{"compound": "HgCdSe2", "space_group": "P3m1", "method": "r²SCAN+rVV10", "⟨ω_ph⟩ [cm⁻¹]": 112, "Debye temperature Θ_D based on the mean phonon frequency ⟨ω⟩ [K]": 215, "largest phonon band gap [cm⁻¹]": 14, "phonon zero-point energy E_ZP [meV atom⁻¹]": 20.8, "specific heat c_v at 298 K [J g⁻¹ K⁻¹]": 0.205}
{"compound": "Bi3Al5O12", "space_group": "Ia-3d", "method": "DFT-r2SCAN", "average phonon frequency of the Bi atoms [cm⁻¹]": 99, "average phonon frequency of the Al atoms [cm⁻¹]": 433, "average phonon frequency of the O atoms [cm⁻¹]": 445}